First-principles data

compound; symmetry; system; functional; result
PRuSe; P2_1/c; (001) plane strained biaxially by +1.5%; MN12-SX; theoretical direct band gap 1.535 eV
Cl2Hg2P; C2/m; -; r2SCAN+rVV10; "electron DOS mass mde 0.54 m_0; effective DOS Nc (T = 300 K) 1e+19 cm⁻³; energy difference between the first and second conduction bands 0.98 eV; effective mass (holes) 1.2 m_0; mdh* 2.4 m_0; effective density of states in the valence band at room temperature 9.4e+19 cm⁻³"